Calculated properties

SG4 run on InBPSb [Pmm2, #25] finished: unit cell volume (Z = 2) = 161.7 Å³
r2SCAN+rVV10 run on In2Se2S [I41/amd] finished: unit cell volume = 2134 Å³, number of formula units Z = 16, volume per atom = 26.67 Å³
PBEsol run on CuFeCl3I [P1, #1] (remark: not the ground state) finished: unit cell volume = 168.0 Å³, number of formula units Z = 1
r²SCAN run on BaPd2Ag [R-3m, #166] finished: unit cell volume (hexagonal axes) = 767.9 Å³, number of atoms in the cell = 36
r2SCAN+rVV10 run on In3Te2 [R-3m, #166] finished: unit cell volume (hexagonal axes, Z = 3) = 452.1 Å³
r²SCAN run on CrWSi4N8 [Pm] finished: unit cell volume = 144.5 Å³, number of formula units Z = 1
SCAN+rVV10 run on BeAu2Br4 [I-42m, #121] finished: unit cell volume = 375.6 Å³, number of atoms in the cell = 14, volume per atom = 26.83 Å³
PBEsol run on ZrGeSiO6 [P2, #3] finished: unit cell volume = 164.3 Å³, number of formula units Z = 1